CrFr2I6 (space group Fm-3m, cubic) / r²SCAN+U+rVV10 / net moment 0.00 μB per atom
CaSn2O3 (space group Pnma) / r²SCAN / net moment 0.00 μB per atom
V2Al2O7 (space group C2/c, monoclinic) / r²SCAN+U / net moment 0.18 μB per atom
Li2Ba2Se3 (space group R-3m) / r²SCAN+rVV10 / net moment 0.00 μB per atom
Nb4P3N (space group P63/mmc) / r²SCAN+rVV10 / net moment 0.00 μB per atom
Sr2Ca2MnFe3O12 (space group Pm) / r²SCAN+U / net moment 0.75 μB per atom
Zr2Ge (space group Pnma, orthorhombic) / r²SCAN (remark: the magnetic order is undecided) / net moment 0.23 μB per atom
Fe2LaSr3O8 (space group Amm2, orthorhombic) / r²SCAN+U / net moment 0.00 μB per atom
Rb2GeF6 (space group Fdd2, orthorhombic) / r²SCAN / net moment 0.00 μB per atom
Ag2Pt3Ba (space group P6/mmm, hexagonal) / r²SCAN / net moment 0.00 μB per atom
Sn(OH)Br (space group R3m) / r²SCAN+rVV10 / net moment 0.00 μB per atom
Ta3ZrS8 (space group Pmma, orthorhombic) / vdW-DF-cx / net moment 0.00 μB per atom
mullite-type Fe4Bi2O9 / r²SCANh (remark: in its own antiferromagnetic order) / net moment 0.00 μB per atom
GaIn2La8 (space group Immm, orthorhombic) / r²SCAN / net moment 0.00 μB per atom
HfSc3N4 (space group Pm-3m, cubic) / r²SCAN / net moment 0.00 μB per atom
Ta5Ge (space group R-3m) / r²SCAN / net moment 0.00 μB per atom